Simulation summary

CoRhIr (Imm2)
functional: r2SCAN meta-GGA
ε2^inter(3 eV): 17
ε2^inter(5 eV): 5.7

La₄MgTi₃O₁₂ (P-1, No. 2)
functional: r2SCAN+U
Vzz(Mg): -0.64 ×10²¹ V/m²
(Vxx − Vyy)/Vzz at the Mg site: 0.29
Mg NQCC (absolute value): 3.06 MHz
highest pure quadrupole resonance frequency of magnesium: 0.903 MHz

LaSnO (P4/nmm, No. 129)
functional: HSE12s
volume per atom: 23 Å^3/atom

Mn₆Ga₂C (P4/mmm, No. 123)
functional: r2SCAN meta-GGA
L*: 75
a* (CIELAB colour): -2
yellowness (b*): 4
chroma C*: 4